DFT results

PET-MAD-S 1.6 (machine-learned potential) predicts that BiSbTe (Pnma) (on the lattice of BiAsTe) has a bulk modulus of 37 GPa.
rVV10 gives a 2D sheet of Sn<sub>4</sub>PtS<sub>8</sub>Se<sub>2</sub> (Cm) (1 layer) a cleavage energy of 0.36 J/m2.